According to r2SCAN, the In 3d level in tetragonal InTe2Tl (reference: indium, in space group 139) has a binding energy from the valence band top of 444.32 eV, a binding energy shift of 0.42 eV, an initial state part of the shift of -0.11 eV and a screening part of the shift of 0.53 eV.